Q: What does MS-PBEl give for trigonal Al$_{4}$NP$_{2}$Sb [P3m1, trigonal]?
A: The volume of the conventional unit cell is 159.9 Å³ and the number of atoms in the cell is 8.

Task: estimate the mBEEF result for TaAs2 [P4/nmm].
Answer: unit cell volume (Z = 2) 102.7 Å³